{"formula": "Ga5PAs3Sb", "sg": "Imm2", "xc": "SCAN+rVV10", "conventional cell volume [Å³]": 463.0, "number of formula units Z": 2}
{"formula": "Ca3GeS", "sg": "Imma", "xc": "DFT-r2SCAN", "unit cell volume [Å³]": 568.5, "number of formula units Z": 4, "volume per atom [Å³]": 28.43}
{"formula": "Sc5Ag2Sb", "sg": "I4/mcm", "xc": "r2SCAN+rVV10", "cell volume [Å³]": 694.7, "number of atoms in the cell": 32}
{"formula": "NbTa3C2", "sg": "C2/m", "xc": "PET-OMAD-S (machine-learned potential)", "unit cell volume (24 atoms) [Å³]": 327.6, "volume per atom [Å³]": 13.65}
{"formula": "Os4Ga2Al2Ge3", "sg": "P-4c2", "xc": "DFT-r2SCAN", "volume of the conventional unit cell [Å³]": 649.9, "number of atoms in the cell": 44}
{"formula": "Cs2Na2Bi2TeS3", "sg": "Pc", "xc": "r2SCAN+rVV10", "volume of the conventional unit cell [Å³]": 698.4, "number of atoms in the cell": 20}
{"formula": "Li3Sc(BO3)2", "sg": "P2_1/c", "xc": "DFT-r2SCAN", "conventional cell volume [Å³]": 229.9, "number of formula units Z": 2}
{"formula": "MgW2N4", "sg": "R-3m", "xc": "DFT-r2SCAN", "unit-cell volume (hexagonal axes, 21 atoms) [Å³]": 201.8, "volume per atom [Å³]": 9.610}